{"compound": "SrCuSF", "space_group": "P4/nmm", "method": "PET-OMAD-S (machine-learned potential)", "cell volume [Å³]": 129.9, "number of atoms in the cell": 8, "volume per atom [Å³]": 16.23}